Computed values

Q: What does r²SCAN give for BaAg$_{2}$ in P6/mmm, #191?
A: The temperature coefficient of resistivity at 300 K is 0.34 % per K, the resistivity ρ at T = 77 K is 3.2 μΩ cm, the ρ$_{wire}$ (8 nm, 300 K, best of three axes) is 29 μΩ cm, the current-weighted electron mean free path at 300 K is 17 nm, the Drude relaxation time at 300 K is 21 fs and the electronic thermal conductivity from the Wiedemann–Franz law at 300 K is 52 W m-1 K-1.

Q: What does PBEsol + spin-orbit coupling give for CaBi in P63/mmc?
A: The temperature coefficient of resistivity at 300 K is 0.35 % per K, the resistivity ρ at T = 77 K is 3.6 μΩ cm, the ρ$_{wire}$ (8 nm, 300 K, best of three axes) is 8.4 μΩ cm, the current-weighted electron mean free path at 300 K is 13 nm, the Drude relaxation time at 300 K is 15 fs and the electronic thermal conductivity from the Wiedemann–Franz law at 300 K is 41 W m-1 K-1.

Task: estimate the r²SCAN result for SrRh4As2 in P42/mnm.
Answer: temperature coefficient of resistivity at 300 K 0.36 % per K, resistivity ρ at T = 77 K 4.1 μΩ cm, ρ$_{wire}$ (8 nm, 300 K, best of three axes) 19 μΩ cm, current-weighted electron mean free path at 300 K 6.0 nm, Drude relaxation time at 300 K 13 fs and electronic thermal conductivity from the Wiedemann–Franz law at 300 K 29 W m-1 K-1

Q: What does r²SCAN give for CaRh$_{2}$P$_{2}$ in I4/mmm, #139?
A: The temperature coefficient of resistivity at 300 K is 0.40 % per K, the resistivity ρ at T = 77 K is 6.7 μΩ cm, the ρ$_{wire}$ (8 nm, 300 K, best of three axes) is 53 μΩ cm, the current-weighted electron mean free path at 300 K is 4.9 nm, the Drude relaxation time at 300 K is 8.9 fs and the electronic thermal conductivity from the Wiedemann–Franz law at 300 K is 12 W m-1 K-1.

Task: estimate the r²SCAN result for FeB-type thorium monosilicide.
Answer: temperature coefficient of resistivity at 300 K 0.37 % per K, resistivity ρ at T = 77 K 9.7 μΩ cm, ρ$_{wire}$ (8 nm, 300 K, best of three axes) 72 μΩ cm, current-weighted electron mean free path at 300 K 4.6 nm, Drude relaxation time at 300 K 10 fs and electronic thermal conductivity from the Wiedemann–Franz law at 300 K 12 W m-1 K-1

Q: What does r²SCAN give for PrAuAl in Pnma?
A: The temperature coefficient of resistivity at 300 K is 0.35 % per K, the resistivity ρ at T = 77 K is 17 μΩ cm, the ρ$_{wire}$ (8 nm, 300 K, best of three axes) is 84 μΩ cm, the current-weighted electron mean free path at 300 K is 2.4 nm, the Drude relaxation time at 300 K is 5.7 fs and the electronic thermal conductivity from the Wiedemann–Franz law at 300 K is 8.5 W m-1 K-1.

Task: estimate the r²SCAN result for ThOs$_{2}$Si$_{2}$ in I4/mmm, #139.
Answer: temperature coefficient of resistivity at 300 K 0.37 % per K, resistivity ρ at T = 77 K 3.9 μΩ cm, ρ$_{wire}$ (8 nm, 300 K, best of three axes) 23 μΩ cm, current-weighted electron mean free path at 300 K 7.0 nm, Drude relaxation time at 300 K 12 fs and electronic thermal conductivity from the Wiedemann–Franz law at 300 K 33 W m-1 K-1

Task: estimate the r²SCAN result for Sc$_{6}$Te$_{2}$S in C2/m, #12.
Answer: temperature coefficient of resistivity at 300 K 0.37 % per K, resistivity ρ at T = 77 K 13 μΩ cm, ρ$_{wire}$ (8 nm, 300 K, best of three axes) 67 μΩ cm, current-weighted electron mean free path at 300 K 3.4 nm, Drude relaxation time at 300 K 11 fs and electronic thermal conductivity from the Wiedemann–Franz law at 300 K 8.5 W m-1 K-1

Task: estimate the r²SCAN result for Zr$_{3}$ZnC in Cmcm, #63.
Answer: temperature coefficient of resistivity at 300 K 0.37 % per K, resistivity ρ at T = 77 K 9.6 μΩ cm, ρ$_{wire}$ (8 nm, 300 K, best of three axes) 42 μΩ cm, current-weighted electron mean free path at 300 K 3.2 nm, Drude relaxation time at 300 K 8.1 fs and electronic thermal conductivity from the Wiedemann–Franz law at 300 K 12 W m-1 K-1

Task: estimate the r²SCAN result for ZrRu$_{4}$Al$_{3}$ in P4/mmm, #123.
Answer: temperature coefficient of resistivity at 300 K 0.37 % per K, resistivity ρ at T = 77 K 2.0 μΩ cm, ρ$_{wire}$ (8 nm, 300 K, best of three axes) 20 μΩ cm, current-weighted electron mean free path at 300 K 6.8 nm, Drude relaxation time at 300 K 13 fs and electronic thermal conductivity from the Wiedemann–Franz law at 300 K 49 W m-1 K-1

Q: What does r²SCAN give for Y6Mg5In in Cmmm?
A: The temperature coefficient of resistivity at 300 K is 0.36 % per K, the resistivity ρ at T = 77 K is 8.3 μΩ cm, the ρ$_{wire}$ (8 nm, 300 K, best of three axes) is 53 μΩ cm, the current-weighted electron mean free path at 300 K is 4.0 nm, the Drude relaxation time at 300 K is 11 fs and the electronic thermal conductivity from the Wiedemann–Franz law at 300 K is 15 W m-1 K-1.

Task: estimate the PBEsol + spin-orbit coupling result for Zr5CuBi3 in P63/mcm.
Answer: temperature coefficient of resistivity at 300 K 0.35 % per K, resistivity ρ at T = 77 K 9.1 μΩ cm, ρ$_{wire}$ (8 nm, 300 K, best of three axes) 33 μΩ cm, current-weighted electron mean free path at 300 K 5.2 nm, Drude relaxation time at 300 K 13 fs and electronic thermal conductivity from the Wiedemann–Franz law at 300 K 14 W m-1 K-1

Task: estimate the r²SCAN result for ScAg$_{4}$ in I4/m, #87.
Answer: temperature coefficient of resistivity at 300 K 0.36 % per K, resistivity ρ at T = 77 K 1.7 μΩ cm, ρ$_{wire}$ (8 nm, 300 K, best of three axes) 24 μΩ cm, current-weighted electron mean free path at 300 K 18 nm, Drude relaxation time at 300 K 25 fs and electronic thermal conductivity from the Wiedemann–Franz law at 300 K 75 W m-1 K-1

Task: estimate the r²SCAN result for Zr2Cd in I4/mmm.
Answer: temperature coefficient of resistivity at 300 K 0.35 % per K, resistivity ρ at T = 77 K 6.9 μΩ cm, ρ$_{wire}$ (8 nm, 300 K, best of three axes) 49 μΩ cm, current-weighted electron mean free path at 300 K 4.6 nm, Drude relaxation time at 300 K 7.2 fs and electronic thermal conductivity from the Wiedemann–Franz law at 300 K 19 W m-1 K-1

Q: What does r²SCAN give for SmCuCd in P-62m?
A: The temperature coefficient of resistivity at 300 K is 0.34 % per K, the resistivity ρ at T = 77 K is 8.1 μΩ cm, the ρ$_{wire}$ (8 nm, 300 K, best of three axes) is 31 μΩ cm, the current-weighted electron mean free path at 300 K is 4.3 nm, the Drude relaxation time at 300 K is 7.9 fs and the electronic thermal conductivity from the Wiedemann–Franz law at 300 K is 19 W m-1 K-1.

Q: What does r²SCAN give for tetragonal LaC2 in I4/mmm?
A: The temperature coefficient of resistivity at 300 K is 0.39 % per K, the resistivity ρ at T = 77 K is 2.3 μΩ cm, the ρ$_{wire}$ (8 nm, 300 K, best of three axes) is 21 μΩ cm, the current-weighted electron mean free path at 300 K is 8.4 nm, the Drude relaxation time at 300 K is 9.2 fs and the electronic thermal conductivity from the Wiedemann–Franz law at 300 K is 45 W m-1 K-1.

Task: estimate the r²SCAN result for Rh$_{2}$Al$_{5}$ in P6$_{3}$/mmc, #194.
Answer: temperature coefficient of resistivity at 300 K 0.38 % per K, resistivity ρ at T = 77 K 2.8 μΩ cm, ρ$_{wire}$ (8 nm, 300 K, best of three axes) 67 μΩ cm, current-weighted electron mean free path at 300 K 24 nm, Drude relaxation time at 300 K 33 fs and electronic thermal conductivity from the Wiedemann–Franz law at 300 K 32 W m-1 K-1

Task: estimate the PBEsol + spin-orbit coupling result for AuSn in Pnma, #62.
Answer: temperature coefficient of resistivity at 300 K 0.34 % per K, resistivity ρ at T = 77 K 4.0 μΩ cm, ρ$_{wire}$ (8 nm, 300 K, best of three axes) 24 μΩ cm, current-weighted electron mean free path at 300 K 6.0 nm, Drude relaxation time at 300 K 5.5 fs and electronic thermal conductivity from the Wiedemann–Franz law at 300 K 41 W m-1 K-1

Task: estimate the r²SCAN result for B2 LaMg in Pm-3m.
Answer: temperature coefficient of resistivity at 300 K 0.35 % per K, resistivity ρ at T = 77 K 12 μΩ cm, ρ$_{wire}$ (8 nm, 300 K, best of three axes) 69 μΩ cm, current-weighted electron mean free path at 300 K 3.0 nm, Drude relaxation time at 300 K 6.4 fs and electronic thermal conductivity from the Wiedemann–Franz law at 300 K 12 W m-1 K-1